r2SCAN meta-GGA predicts that Ag2ZnAl2 [C2/c] has a resistivity × MFP, worst axis of 17.6 ×10⁻¹⁶ Ω m².

r2SCAN meta-GGA predicts that Nb₂BeB [Amm2] has a resistivity × MFP, worst axis of 17.1 ×10⁻¹⁶ Ω m².

r2SCAN meta-GGA gives AgZn₅Al [C2/c] a resistivity × MFP, worst axis of 15.4 ×10⁻¹⁶ Ω m².

r2SCAN meta-GGA predicts that SrPt₂In [R-3m] has a resistivity × MFP, worst axis of 59.2 ×10⁻¹⁶ Ω m².